Simulation summary

HSEsol gives rhombohedral K3SbSe4 (potassium tetraselenoantimonate) (R3c, #161) a volume of the conventional unit cell (hexagonal axes) of 1527 Å³ and a number of atoms in the cell of 48.